Task: estimate the r2SCAN result for ZnPtO2 (space group P41212).
Answer: crystallographic density Dx 9.92 g/cc, signed distance to the hull of all other phases (positive above) 49 meV atom⁻¹ and crystal binding energy relative to isolated atoms 4.24 eV per atom